r²SCAN predicts that monoclinic Rh-In compound Rh2In9 (No. 14) has a cohesive energy of the solid of 3.24 eV atom⁻¹, a density of states at the Fermi level of 0.30 per eV per atom, a bare linear specific-heat coefficient γ_b of 7.8 mJ/(mol K²) and a crystallographic density D_x of 8.53 g/cm^3.
PBEsol+DMFT predicts that monoclinic FeAuSb4 (iron gold antimonide) (No. 10) ((001) in-plane biaxial strain of +1.5%) has an electronic heat capacity coefficient of 11.694 mJ/(mol K²).
r²SCAN gives monoclinic Ag2Sc2GeO6 (No. 12) a vibrational entropy at 50 K of 26 J/(mol K), a vibrational entropy at 100 K of 70 J/(mol K), a vibrational entropy at 200 K of 158 J/(mol K), a vibrational entropy at 298 K of 235 J/(mol K), a vibrational entropy at 600 K of 402 J/(mol K) and a vibrational entropy at 1000 K of 536 J/(mol K).
r²SCAN predicts that monoclinic Li2TaO3 (lithium tantalum oxide) (No. 12) has a vibrational entropy at 50 K of 6.0 J/(mol K), a vibrational entropy at 100 K of 23.4 J/(mol K), a vibrational entropy at 200 K of 68.4 J/(mol K), a vibrational entropy at 298 K of 109.2 J/(mol K), a vibrational entropy at 600 K of 199.8 J/(mol K) and a vibrational entropy at 1000 K of 273.0 J/(mol K).
r²SCAN predicts that triclinic Ag-Au compound Ag3Au5 (No. 2) has a distance to the convex hull of 13 meV per atom, a cohesive energy of the solid of 3.27 eV atom⁻¹, a density of states at the Fermi level of 0.26 per eV per atom, a bare linear specific-heat coefficient γ_b of 4.88 mJ/(mol K²), a crystallographic density D_x of 15.55 g/cm^3 and a ΔE_f with SOC of -0.053 eV atom⁻¹.
r²SCAN predicts that La3Au8Sn3 (Immm) has a distance to the convex hull of 58 meV per atom, a cohesive energy of the solid of 4.14 eV atom⁻¹, a density of states at the Fermi level of 0.41 per eV per atom, a bare linear specific-heat coefficient γ_b of 13.3 mJ/(mol K²), a crystallographic density D_x of 12.04 g/cm^3 and a ΔE_f with SOC of -0.657 eV atom⁻¹.
r²SCAN gives tetragonal La5Al2Sb (lanthanum aluminum antimonide) (No. 140) a distance to the convex hull of 27 meV per atom, a cohesive energy of the solid of 4.29 eV atom⁻¹, a density of states at the Fermi level of 0.85 per eV per atom, a bare linear specific-heat coefficient γ_b of 15.92 mJ/(mol K²), a crystallographic density D_x of 5.71 g/cm^3 and a ΔE_f with SOC of -0.620 eV atom⁻¹.
PBEsol+DMFT predicts that Ti2Co3Al (P4/mmm) (-2.25% biaxial strain in the (001) plane, other dimensions held) has an electronic heat capacity coefficient of 26.460 mJ/(mol K²).